DFT results

We ran r2SCAN on Pb7S3SeTe3 [R3m, rhombohedral] (ε_biax = -4.5% in the (10-10) plane) and found that its volume is 29.4 Å³ per atom.